Calculated properties

* ScOF (space group R-3m), (0001) surface: r2SCAN+rVV10 surface energy σ 0.58 J m-2
* α-Zr (space group P6_3/mmc): r2SCAN relative spread of the superconducting gap over the Fermi surface (r2SCAN, with any SOC correction) 35 %, defect-free London length λL calculated with r2SCAN, including the spin-orbit correction if any 60 nm, ξ_clean (r²SCAN, incl. spin-orbit coupling correction, if any) 298 nm, λep⟨(ħω)²⟩ in r²SCAN, including any correction for spin–orbit coupling 114 meV², logarithmically averaged phonon energy ħω_log 12.5 meV
* PdSe4S2Br2 (space group P-1): r2SCAN+rVV10 DOS effective mass md* of the conduction band 2.8 m₀, effective DOS Nc (T = 300 K) 1.2e+20 cm⁻³, energy separation to the next conduction band 0.97 eV, mh* 2.3 m₀, hole DOS mass mdh 2.9 m₀, Nv at room temperature 1.2e+20 cm⁻³
* TaNaLi2S4 (space group P-42m): GW (G0W0 from HSE06) computed band gap 5.92 eV
* C17H18N2OS (space group P-1): r2SCAN+rVV10 O-site Vzz -15.1 ×10²¹ V/m², asymmetry parameter of the electric field gradient at O 0.13, magnitude of the O quadrupole coupling constant 9.34 MHz, position of the highest-frequency peak in the oxygen NQR spectrum 2.79 MHz, S-site Vzz 20.1 ×10²¹ V/m², asymmetry parameter of the electric field gradient at S 0.84
* Al4InBa2Ge3 (space group P-4m2): r2SCAN Ba-site Vzz -0.96 ×10²¹ V/m², asymmetry parameter of the electric field gradient at Ba 0.25, magnitude of the Ba quadrupole coupling constant 5.48 MHz, position of the highest-frequency peak in the barium NQR spectrum 2.77 MHz, In-site Vzz -11.8 ×10²¹ V/m², asymmetry parameter of the electric field gradient at In 0.00
* CrTiB4 (space group Immm): r2SCAN Ti 3d orbital occupancy per atom 2.9, band center ε_3d − EF of occupied Ti states -3.62 eV, Cr 3d orbital occupancy per atom 5.0, band center ε_3d − EF of occupied Cr states -2.85 eV, B 2p orbital occupancy per atom 2.6, band center ε_2p − EF of occupied B states -5.71 eV
* Cs2Cu3CoF10 (space group P-1): r2SCAN+U energy above the ground-state hull 0.0 meV atom⁻¹, crystallographic density Dx 4.72 g/cm³
* Pd6ZrHf2Mg3 (space group Immm): vdW-DF2 formation energy from the elements -0.72 eV atom⁻¹
* ErLiO2 (space group I4_1/amd), free carriers (electrons): r2SCAN + spin-orbit coupling 900 K Seebeck coefficient when doped to 1e+18 carriers per cubic centimeter -542 μV/K, 900 K Seebeck coefficient when doped to 1e+19 carriers per cubic centimeter -346 μV/K, 900 K Seebeck coefficient when doped to 1e+20 carriers per cubic centimeter -165 μV/K
* RuMgK2H6 (space group P-3m1), temperature: 300 K: r2SCAN lattice thermal conductivity along the a axis 3.1 W m⁻¹ K⁻¹, b-axis lattice thermal conductivity 3.1 W m⁻¹ K⁻¹, κL along c 14 W m⁻¹ K⁻¹
* Ag2TeSe2S (space group Cc): r2SCAN+rVV10 ΔE(VB1–VB2) 0.00 eV
* HfCeO4 (space group P2/c), temperature: 300: Boltzmann equation in r2SCAN κl,avg (300 K, phonon BTE, r2SCAN) 4.81 W m⁻¹ K⁻¹, κ_lat along the lowest-conductivity axis (T = 300 K, r²SCAN) 4.00 W m⁻¹ K⁻¹, ratio of largest to smallest principal lattice thermal conductivity at room temperature from the phonon Boltzmann equation at the r²SCAN level 1.46, r2SCAN BTE mode-averaged phonon linewidth normalized by frequency at room temperature 2.58 %, ratio of coherence conductivity κc to total lattice thermal conductivity κL at room temperature (BTE with the r2SCAN functional) 8.72 %
* C2H4K2N2O5 (space group P2_1/c): HSE06 computed band gap 4.50 eV
* CuAu-I AlGaAs2, under 3 GPa: GFN1-xTB (tight binding) volume 21.8 Å3/atom
* Ca4PI5 (space group C2/m): PBEsol avg. 1NN shell distance (I site) 3.160 angstrom
* NiMoZr2 (space group P4/mmm): r2SCAN interband ε2 at 0.5 eV 75, interband ε2 at 0.75 eV 66, interband ε2 at 1 eV 52, interband ε2 at 1.25 eV 34, interband ε2 at 1.5 eV 30, interband ε2 at 2 eV 23
* BaNiZn3 (space group Cmcm): r2SCAN density of states at the Fermi energy 0.39 per eV per atom
* HgCd2Mg3S6 (space group C2/m): PBEsol formation energy from the elements -0.78 eV atom⁻¹
* ThH2I2 (space group R-3m): r2SCAN shifted to the HSE06 gap + spin-orbit coupling refractive index perpendicular to the c axis at 589 nm 2.59, RI at 589 nm (along c) 2.57
* Ni4Tl4LiO12 (space group P1): r2SCAN+U Li-site Vzz -0.159 ×10²¹ V/m², asymmetry parameter of the electric field gradient at Li 0.82, magnitude of the Li quadrupole coupling constant 0.153 MHz, position of the highest-frequency peak in the lithium NQR spectrum 0.085 MHz
* ZnAl0.25V1.75O4 (space group I4_1/a), randomly mixed alloy: HSE06 computed band gap 2.73 eV
* C8H4BrN2OTl (space group P2_1/c): r2SCAN+rVV10 Tl 6s orbital occupancy per atom 1.9, occupied Tl 6s band center relative to the valence band maximum -3.20 eV, Tl 6p orbital occupancy per atom 0.6, occupied Tl 6p band center relative to the valence band maximum -3.25 eV, C 2p orbital occupancy per atom 2.6, occupied C 2p band center relative to the valence band maximum -5.01 eV
* Tm3CeK3S8 (space group R-3m): r2SCAN+rVV10 dNN(Tm–S) 2.70 angstrom, dNN(Ce–S) 2.73 angstrom, dNN(K–S) 3.17 angstrom
* 2H-CuFeO2 (space group P63/mmc): r2SCAN+U shear modulus μ 53 GPa, E 142 GPa
* GaLi5S4 (space group P2_1/m), free carriers (electrons): r2SCAN + spin-orbit coupling maximum power factor per unit relaxation time (PF/τ) for Seebeck magnitudes ≥ 100 μV/K at room temperature 3.7 ×10¹⁰ W/(m K² s), maximum power factor per unit relaxation time (PF/τ) for Seebeck magnitudes ≥ 100 μV/K at 600 K 12 ×10¹⁰ W/(m K² s)
* C13H16N4O2 (space group P-1): HSE06 computed band gap 3.61 eV
* diopside-type MgCaGe2O6, F_O, 8f lattice site located at 0.14, 0.26, 0.66: r2SCAN with HSE06 band edges zero-phonon line (ZPL) for hole capture at q = -1 3.87 eV, lattice relaxation energy for hole capture by the -1 charge state 1.69 eV, average phonon energy ⟨ħω⟩ for hole trapping at a defect of charge -1 53 meV, lower bound on the Huang–Rhys factor S for hole capture in charge state -1 31.8, crossing-point barrier for nonradiative multiphonon hole capture by the center in charge state -1 0.70 eV, emission peak energy for radiative hole capture in charge state -1 2.18 eV
* calcio-olivine (Ca2SiO4), (010) slab, terminated by a half layer of Ca over O: r2SCAN surface relaxation Δz of the outer Ca atoms (relative to the slab center, outward positive) -0.27 angstrom
* Au2SrF8 (space group I-4): r2SCAN phonon cutoff frequency 654 cm⁻¹, zone-center wavenumber νLO of the highest longitudinal mode 641 cm⁻¹, phonon band center 262 cm⁻¹, ΘD from the first moment of the phonon DOS 502 K, maximum phonon gap 260 cm⁻¹, ZPVE 48.7 meV atom⁻¹
* Rh5CoY6 (space group Cmmm): r2SCAN ωp 3.03 eV, rms electron group velocity at EF 4.62 ×10⁵ m/s, ρλ 27.6 ×10⁻¹⁶ Ω m², minimum plasma frequency 2.72 eV, largest principal plasma frequency 3.41 eV, resistivity–mean free path product along the best axis 22.1 ×10⁻¹⁶ Ω m²
* TaI2Cl3 (space group P-1), W_Ta: DD-RSH-CAM (1+/0) donor level above the valence band 0.69 eV, (1+/0) donor level below the conduction band 2.65 eV, (0/1−) acceptor level above the valence band 2.14 eV, (0/1−) acceptor level below the conduction band 1.20 eV